First-principles data

BiGaS3 (P21/m) was studied in r2SCAN meta-GGA, where its lowest optical phonon at the zone centre (negative if imaginary) equals 37.87 cm⁻¹, its mean lattice thermal conductivity at 300 K equals 3.138 W/(m K) and its mean lattice thermal conductivity at 300 K with a single isotope of each element equals 3.150 W/(m K).
Within WC, delafossite LaCuO2 (R-3m) (+3% uniaxial strain along [11-20]) is found to have a lowest optical phonon at the zone centre (negative if imaginary) of 116.8 cm⁻¹.
HfNbSn (I4/mmm) was studied in GGA-PBEsol, where its lowest optical phonon at the zone centre (negative if imaginary) equals 67.30 cm⁻¹.
Within BEEF-vdW, CSi (Cmmm) is found to have a lowest optical phonon at the zone centre (negative if imaginary) of 257.5 cm⁻¹.
D022 Al3Ta (+2% equibiaxial strain in (001), other strain components zero) was studied in HSE06 hybrid DFT, where its lowest optical phonon at the zone centre (negative if imaginary) equals 158.3 cm⁻¹.
Within MACE-MPA-0 (machine-learned potential), AlAuS2 (P42/m) is found to have a lowest optical phonon at the zone centre (negative if imaginary) of 48.81 cm⁻¹.
As2Au2CaLa (P-3m1) was studied in GGA-PBEsol, where its lowest optical phonon at the zone centre (negative if imaginary) equals 50.37 cm⁻¹.
CaYPt2 (P4/mmm) (-0.75% uniaxial strain along [001]) was studied in r2SCAN meta-GGA, where its lowest optical phonon at the zone centre (negative if imaginary) equals 71.82 cm⁻¹.
SSe5Zr3 (P3m1) (at 4 gigapascals) was studied in r²SCAN+D3(BJ), where its lowest optical phonon at the zone centre (negative if imaginary) equals 32.89 cm⁻¹.
Within HSE06 hybrid DFT, Cs4PbSb4Sn3 (P3m1) (biaxially strained by -0.8% in the (10-10) plane) is found to have a lowest optical phonon at the zone centre (negative if imaginary) of 33.44 cm⁻¹.
CoPb2 (I4/mcm) was studied in r2SCAN meta-GGA, where its lowest optical phonon at the zone centre (negative if imaginary) equals 60.41 cm⁻¹.
Within HSE06 hybrid DFT, ordered Si0.5Sn0.5 (P3m1) is found to have a lowest optical phonon at the zone centre (negative if imaginary) of 43.59 cm⁻¹.